| formula | space group | functional | remark | result |
|---|---|---|---|---|
| GaInSc4 | Amm2, No. 38 | MACE-MPA-0 (machine-learned potential) | - | volume of the conventional unit cell 265.0 Å³; number of formula units Z 2 |
| CoGa4Ge4Ni3 | I-42m, No. 121 | HSE | - | volume of the conventional unit cell 344.3 Å³; number of atoms in the cell 24 |
| C4Ti3V3 | P3m1, No. 156 | r²SCAN | - | volume of the conventional unit cell 114.0 Å³; number of formula units Z 1 |
| KHgN3O6 | R3 | CAM-B3LYP | - | volume of the conventional unit cell (hexagonal axes) 485.3 Å³; number of formula units Z 3 |
| NiBr2 | R-3m | PBE+D3(BJ) | - | volume of the conventional unit cell (hexagonal axes, 9 atoms) 208.0 Å³ |
| Ba2SSe | P4/mmm, No. 123 | PET-MAD-S 1.6+D3(BJ) (machine-learned potential) | - | volume of the conventional unit cell 137.1 Å³; number of atoms in the cell 4; volume per atom 34.27 Å³ |
| Sr3MgO | Pm-3m | r2SCAN+rVV10 | - | volume of the conventional unit cell (5 atoms) 147.3 Å³ |
| BaSr2Hf3O9 | Cmmm | WC | - | volume of the conventional unit cell 418.7 Å³; number of atoms in the cell 30 |
| Ir2K3O7 | I4/mmm, No. 139 | r²SCAN | - | volume of the conventional unit cell (Z = 2) 324.0 Å³ |
| CsSnH | Ama2 | GGA-PBEsol | - | volume of the conventional unit cell (12 atoms) 390.1 Å³ |
| Ba2Y2LiAg3 | I4mm | SCAN+rVV10 | doubtful: the cell isn't fully relaxed | volume of the conventional unit cell 449.4 Å³; number of formula units Z 2 |
| Ca2RhN2 | I4/mmm | LDA | - | volume of the conventional unit cell 148.9 Å³; number of formula units Z 2; volume per atom 14.89 Å³ |
| PPt2 | P4/mmm, No. 123 | GGA-PBEsol | - | volume of the conventional unit cell 46.99 Å³; number of atoms in the cell 3 |
| Co2Ta3W | Fmm2, No. 42 | r²SCAN | - | volume of the conventional unit cell 358.5 Å³; number of atoms in the cell 24 |
| Ga2PAs | Ima2 | GFN1-xTB (tight binding) | - | volume of the conventional unit cell 741.4 Å³; number of formula units Z 8 |
| In2S4Te | I4/m, No. 87 | r²SCAN | - | volume of the conventional unit cell 373.8 Å³; number of atoms in the cell 14 |
| Ga7Pd3 | Im-3m, No. 229 | SevenNet-l3i5 (machine-learned potential) | - | volume of the conventional unit cell (Z = 4) 702.8 Å³ |
| InScO3 | R3c | r²SCAN | - | volume of the conventional unit cell (hexagonal axes, Z = 6) 369.6 Å³ |
| O4PbSe | I4_1/amd, No. 141 | r2SCAN+rVV10 | - | volume of the conventional unit cell (Z = 4) 378.0 Å³ |
| Si3Ti | Pmma, No. 51 | r²SCAN | - | volume of the conventional unit cell 1246 Å³; number of formula units Z 20 |
| Ge2PdPt3Si2 | Pm, No. 6 | PET-OMat-S (machine-learned potential) | - | volume of the conventional unit cell (Z = 1) 128.6 Å³ |
| Co | Im-3m | PET-OMat-S (machine-learned potential) | - | volume of the conventional unit cell 22.01 Å³; number of atoms in the cell 2 |
| wurtzite GaP | P63mc | SevenNet-0 (machine-learned potential) | - | volume of the conventional unit cell (4 atoms) 83.49 Å³ |
| Ca7La2Os | P-6m2, No. 187 | r²SCAN | - | volume of the conventional unit cell (Z = 1) 408.3 Å³; volume per atom 40.83 Å³ |